First-principles data

tetragonal LiBTe2 (101) (I-42d, No. 122) by r2SCAN+rVV10 -> γ_surf 0.44 J/m^2
monoclinic MgNi2W3O12 (310) (P2/c, No. 13) by r2SCAN+U -> γ_surf 1.01 J/m^2
orthorhombic Cd3ZnO4 (110) (Pmn21, No. 31) by r2SCAN -> γ_surf 0.98 J/m^2
monoclinic TiSe2S (10-3) (P21/m, No. 11) by r2SCAN+rVV10 -> γ_surf 0.22 J/m^2